DFT results

Pm-3m LaB6(111) on top of Cmcm Ca3VN3(010) was studied in r2SCAN+rVV10 with HSE06 band edges (remark: this method failed a lab check: a barrier's change between two metals on one substrate), where its Schottky barrier height for electrons equals 1.29 eV and its Schottky barrier height for holes equals 0.61 eV.
Within r2SCAN+rVV10, La4N2STe2 (No. 12) is found to have a pressure coefficient of the highest-frequency mode of 2.7 cm-1/GPa, a Grüneisen parameter of the highest-frequency mode of 0.28, a lowest mode Grüneisen parameter γi, excluding modes below 50 cm-1 of 0.11 and a volumetric elastic modulus of 57 GPa.